First-principles data

| formula | symmetry | functional | result |
|---|---|---|---|
| Eu3CaCl4F4 | P4mm | r²SCAN | computed minimum direct band gap 1.14 eV |
| AlLiSiS4 | C2 | r2SCANh | computed band gap 4.20 eV |
| CaLi2O2 | P-3m1 | PET-MAD, harmonic (on a structure that the potential relaxed and DFT didn't) | MLIP-predicted lowest ω_opt(Γ) (< 0 if imaginary) 264 cm⁻¹; highest Γ-point phonon frequency without LO-TO splitting (machine-learning potential) 588 cm⁻¹; lowest vibrational wavenumber among modes that double the unit cell (machine-learned force field, negative when imaginary) 130 cm⁻¹; MLIP minimum phonon frequency ω_min (negative if imaginary, otherwise 0) 0 cm⁻¹; maximum phonon frequency (machine-learning potential) 753 cm⁻¹; ⟨ωph⟩ (ML potential) 380 cm⁻¹ |
| LaB2C2 | I4/mcm | r²SCAN | density ρ 5.28 g/cm3; decomposition energy ΔEd (compound minus competing phases) -85 meV per atom; energy of cohesion 6.82 eV atom⁻¹; DOS at EF 0.15 per eV per atom |